Ni₂PaRuO₈ (space group Cmmm, No. 65) by r²SCAN+U => formation energy -1.84 eV atom⁻¹
MnCrAlB₂ (space group C2/m, No. 12) by r2SCAN meta-GGA => v_L (polycrystal) 9.427 km/s, transverse acoustic velocity v_T in polycrystalline form 5.810 km/s, Debye temperature derived from elastic moduli 915.2 K
ErAl₂Ge₂ (space group P-3m1, No. 164), (10-10) slab, top layer AlGe, then AlGe by r2SCAN meta-GGA => work function Φ 4.62 eV
HgGa₄P₄Se (space group R3m, No. 160) by HSE06 hybrid DFT => theoretical smallest direct gap 1.64 eV, theoretical energy gap including spin-orbit interaction 1.52 eV, theoretical minimum direct band gap with spin-orbit coupling 1.52 eV